* magnesium orthogermanate in Imma: HSE cell volume V 572.6 Å³, number of formula units Z 8
* Lu2BaO4 in Cmcm: GGA-PBE cell volume V 429.5 Å³, number of formula units Z 4
* HfGeF8 in C2/c: r2SCAN+rVV10 cell volume V 468.8 Å³, number of atoms in the cell 40
* BiMgBaAs in I4/mmm: r2SCAN+rVV10 cell volume V (Z = 4) 482.1 Å³
* InGaS2 in P63mc: r2SCAN+rVV10 cell volume V 190.7 Å³, number of atoms in the cell 8
* RuVHf2 in P4/mmm: GGA-PBEsol cell volume V (4 atoms) 66.98 Å³
* NiAs-type PtSb in P63/mmc: GGA-PBEsol cell volume V (Z = 2) 82.24 Å³
* Ti4PtAl5 in P4/mmm: PET-OMat-S (machine-learned potential) cell volume V 159.7 Å³, number of atoms in the cell 10, volume per atom 15.97 Å³
* diniobium pentoxide in I4/mmm: SevenNet-l3i5 (machine-learned potential) cell volume V (14 atoms) 275.4 Å³
* Al2Co in Fddd: GGA-PBEsol cell volume V 653.2 Å³, number of atoms in the cell 48
* α-germanium: PET-OMAD-S (machine-learned potential) cell volume V 182.4 Å³, number of atoms in the cell 8
* SnPb2S3 in Pmmn: r²SCAN cell volume V (12 atoms) 319.3 Å³
* VTi3O8 in P2/m: GGA-PBE cell volume V 126.6 Å³, number of atoms in the cell 12
* α-Ti3Au in Pm-3m: vdW-DF-cx cell volume V 65.13 Å³, number of formula units Z 1
* Ir4SnTe7 in R3: optB86b-vdW cell volume V (hexagonal axes, 36 atoms) 819.4 Å³, volume per atom 22.76 Å³
* MgSnO3 in I4/mcm: SevenNet-0 (machine-learned potential) cell volume V 244.2 Å³, number of formula units Z 4
* Mn2NaRbP2 in P4/nmm: r2SCAN+rVV10 cell volume V 255.1 Å³, number of formula units Z 2
* Cu5ZnSe in P4/mmm: GGA-PBEsol cell volume V (Z = 1) 93.59 Å³
* MoTa5Ti2 in I4/mmm: TM cell volume V (Z = 2) 276.0 Å³, volume per atom 17.25 Å³
* Sr2CaSb2 in P-3m1: r2SCAN+rVV10 cell volume V 181.6 Å³, number of atoms in the cell 5
* Cd2SbI in I-42d: r²SCAN cell volume V 609.0 Å³, number of atoms in the cell 16
* Y5Ag2Sb2 in Cmce: r2SCAN+rVV10 cell volume V 974.9 Å³, number of formula units Z 4
* hexagonal Li3P in P63/mmc: RPBE+D3 cell volume V 112.7 Å³, number of atoms in the cell 8
* η-Sn4Au in Ccce: r2SCAN+SOC cell volume V (20 atoms) 508.1 Å³, volume per atom 25.40 Å³